Within AM05, cubic LiTiIrSn (F-43m) is found to have a lowest optical phonon at the zone centre (negative if imaginary) of 171.6 cm⁻¹, a mean electronic relative permittivity of 19.51, a long-wavelength refractive index (mean over directions) of 4.417 and a birefringence (extraordinary less ordinary index) of 0.000.
Ti3MnFe2 (P4/mmm) was studied in DFT (PBEsol), where its spin polarisation near the Fermi level equals -31.53 %, its shear modulus (Hill average) equals 90.93 GPa, its Young's modulus (Hill average) equals 237.6 GPa, its elastic constant C11 equals 378.2 GPa, its elastic constant C12 equals 123.2 GPa and its elastic constant C13 equals 111.7 GPa.